Within DFT-LDA, chalcopyrite ZnGeP2 (I-42d) (remark: the highest polar mode's) is found to have a TO phonon at Γ of 393 cm⁻¹.
Within DFT (PBEsol), rock-salt EuTe (Fm-3m) is found to have a TO phonon at Γ of 123 cm⁻¹. Experimentally, it has a zone-centre TO phonon of 102.3 cm⁻¹ (IR measurements).